Computed values

At the r²SCAN+rVV10 level, Fr2RbScI6 [Fm-3m] shows an energy separation between the two highest valence bands of 0.00 eV.

According to r²SCAN+U, monoclinic Ba2 Na1 Ni3 O6 [C2/m, monoclinic] has a Vzz at the Na nucleus of -0.28 ×10²¹ V/m², a Na-site field-gradient asymmetry parameter of 0.99, a magnitude of the Na quadrupole coupling constant of 0.713 MHz and a position of the highest-frequency peak in the sodium NQR spectrum of 0.410 MHz.

At the r2SCAN level, monoclinic As1 Ge1 Ir1 [P21/c, monoclinic] shows a N(EF) of 0.030 per eV per atom.

According to a learned potential, amorphous Al52Si48 oxide has a ρ_mass of 2.511 g/cm3, a total atom concentration of 74.850 atoms/nm³ and a mean cation coordination number of 4.155.

At the vdW-DF2 level, InN (indium nitride) (-2.4% uniaxial strain along [11-20]) shows a strain energy Es of 4.503 meV atom⁻¹ and a uniaxial tensile stress (negative in compression) of -3.461 GPa.

According to r2SCAN, monoclinic As4 Ca3 Si2 [C2/c, monoclinic] has an energy above the convex hull of 9 meV atom⁻¹, a cohesive energy (E_coh) of 3.99 eV atom⁻¹ and a mass per unit volume of 3.65 g/cm3.

At the r²SCAN+U level, orthorhombic CrAsO4 (chromium arsenate) [Imma, orthorhombic] shows a √⟨u²⟩ per Cartesian component for Cr at 298 K of 0.062 Å, a √⟨u²⟩ per Cartesian component for As at 298 K of 0.063 Å and a √⟨u²⟩ per Cartesian component for O at 298 K of 0.083 Å.

At the r2SCAN level, Li2SiAs2 [Fdd2] shows a bulk modulus of 46 GPa.

According to r2SCAN, monoclinic Ca3 Ga7 Pd4 [C2/m, monoclinic] has a second-order elastic constant C11 of 135 GPa, a second-order elastic constant C12 of 58.0 GPa, a second-order elastic constant C13 of 61.9 GPa, a second-order elastic constant C22 of 134 GPa, a second-order elastic constant C23 of 71.5 GPa and a second-order elastic constant C33 of 117 GPa.

According to r²SCAN with HSE06 band edges, antisite sulfur on the selenium sublattice in orthorhombic Cu2 Hg1 S2 Se2 Si1 [Fmm2, orthorhombic] (in the growth that favours it most) has a charge-state 0 formation energy (EF at the VB maximum) of 0.09 eV.

According to r2SCAN, monoclinic Mg1 O5 Si1 Ti1 [Cc, monoclinic] (at 300 K) has a lattice thermal conductivity of 4.1 W/(m K), a κL (isotopically pure) of 4.1 W/(m K), a lattice thermal conductivity at a crystallite size of 100 nm of 3.4 W/(m K), a lattice thermal diffusivity of 1.6 mm²/s, a volumetric specific heat at constant volume of 2.56 MJ/(m³ K) and a heat-capacity-weighted mean anharmonic linewidth relative to frequency (%) of 3.4.

At the PET-OMAD-S (machine-learned potential) level, monoclinic Ag3 Au3 In2 Sb2 [P21/m, monoclinic] (2 + 2 superlattice) (remark: doubtful: it relaxed to a cell whose proportions differ from the given one's by over 8%) shows a formation enthalpy of -0.03 eV atom⁻¹.

At the r²SCAN+rVV10 level, monoclinic Ac2 Na3 Se6 U1 [C2/m, monoclinic] shows a valence band effective density of states Nv at room temperature of 1.1e+20 per cm³, a spacing between the uppermost valence band and the next one of like spin of 0.12 eV and a depth of the opposite-spin valence-band top below the VBM of 2.23 eV.

According to HSE06, tetragonal Ni4 S4 V1 [I-42m, tetragonal] (on the lattice of HfNi4S4) has a calculated band gap Eg of 0.00 eV.

At the r2SCAN level, monoclinic La4 N2 S3 [C2/c, monoclinic] (at 300 K) shows a κL,a of 1.8 W/(m K), a lattice thermal conductivity along the b axis of 1.9 W/(m K) and a lattice thermal conductivity along the c axis of 1.8 W/(m K).

According to r2SCAN, tetragonal Ni1 Rh1 Zn2 [P4/mmm, tetragonal] has a N(EF) of 0.30 per eV per atom.